Computed values

compound & symmetry & system & method & result \\
\hline
PdZnO$_2$ & R$\bar{3}$m, #166 & - & PBEsol+DMFT & electronic heat capacity coefficient γ 6.500 mJ/(mol K²) \\
MnPdTe$_4$ & P2/m, #10 & - & r2SCAN+rVV10 & energy above hull 25 meV/atom; cohesive energy 3.34 eV/atom; states at Fermi level 0.41 per eV per atom; unenhanced Sommerfeld coefficient 5.82 mJ/(mol K²); density 7.30 g/cm³; formation energy with spin-orbit coupling -0.353 eV/atom \\
Hf3Co8Au & P3m1 & - & DFT (r2SCAN) & energy above hull 35 meV/atom; cohesive energy 5.27 eV/atom; states at Fermi level 1.01 per eV per atom; unenhanced Sommerfeld coefficient 28.6 mJ/(mol K²); density 12.4 g/cm³; formation energy with spin-orbit coupling -0.253 eV/atom \\
CuGeF$_6$ & P3, #143 & - & PBEsol+DMFT & electronic heat capacity coefficient γ 17.800 mJ/(mol K²) \\
Mn$_2$Co$_2$IrPtAl$_2$ & P$\bar{4}$m2, #115 & - & DFT (r2SCAN) & energy above hull 14 meV/atom; cohesive energy 5.14 eV/atom; states at Fermi level 0.30 per eV per atom; unenhanced Sommerfeld coefficient 5.60 mJ/(mol K²); density 10.71 g/cm³; formation energy with spin-orbit coupling -0.642 eV/atom \\
IrRhZnAl & F$\bar{4}$3m, #216 & (110) surface, 4.2 Å thick & PBEsol+DMFT & electronic heat capacity coefficient γ 7.900 mJ/(mol K²) \\
Mn5AuS8 & F-43m & - & DFT (r2SCAN) & energy above hull 34 meV/atom; cohesive energy 3.89 eV/atom; states at Fermi level 0.45 per eV per atom; unenhanced Sommerfeld coefficient 15.0 mJ/(mol K²); density 4.61 g/cm³; formation energy with spin-orbit coupling -0.800 eV/atom \\
SnGe2O6 & C2/c & - & r2SCAN, harmonic & ratio of the lowest phonon gap's upper edge to its lower (1 if there is no gap) by r2SCAN 1.02; zero-point energy by r2SCAN 76.4 meV per atom; vibrational entropy at 298 K by r2SCAN 168.3 J/(mol K) \\
WV$_2$Si$_6$ & C222, #21 & - & PBEsol+DMFT & electronic heat capacity coefficient γ 12.438 mJ/(mol K²) \\
Ba$_2$Ge & Fm$\bar{3}$m, #225 & - & DFT (r2SCAN) & mean linear thermal expansion coefficient at 300 K 16.88 10⁻⁶/K; mean Grüneisen parameter at 300 K 1.179; heat capacity at constant pressure at 300 K 75.21 J/(mol K); entropy at 298.15 K 154.62 J/(mol K) \\
NbCo7 & Fm-3m & - & DFT (r2SCAN) & energy above hull 124 meV/atom; cohesive energy 4.85 eV/atom; states at Fermi level 0.73 per eV per atom; unenhanced Sommerfeld coefficient 13.76 mJ/(mol K²); density 9.10 g/cm³ \\
Sc3Ni2 & I4/mmm & - & r2SCAN, harmonic, at constant volume & harmonic heat capacity at 298 K by r2SCAN 118.5 J/(mol K) \\
ZrVCo$_4$ & F$\bar{4}$3m, #216 & - & DFT (r2SCAN) & energy above hull 89 meV/atom; cohesive energy 4.98 eV/atom; states at Fermi level 0.87 per eV per atom; unenhanced Sommerfeld coefficient 12.30 mJ/(mol K²); density 8.03 g/cm³ \\
ScSe2S & Cmcm & - & r2SCAN+rVV10 & energy above hull 95 meV/atom; cohesive energy 4.41 eV/atom; states at Fermi level 0.14 per eV per atom; unenhanced Sommerfeld coefficient 1.32 mJ/(mol K²); density 4.86 g/cm³ \\
Sc$_2$WAl$_3$ & R$\bar{3}$m, #166 & - & PBEsol, quasi-harmonic to first order, at constant pressure, with the electrons' part, if any & heat capacity at constant pressure at 300 K by PBEsol 139.8 J/(mol K) \\
RuGa$_3$ & P4$_2$/mnm, #136 & - & DFT (r2SCAN) & isochoric heat capacity (50 K) 28.8 J/(mol K); isochoric heat capacity (100 K) 62.4 J/(mol K); isochoric heat capacity (200 K) 86.8 J/(mol K); isochoric heat capacity (298 K) 93.6 J/(mol K); isochoric heat capacity (600 K) 98.0 J/(mol K); isochoric heat capacity (1000 K) 99.2 J/(mol K) \\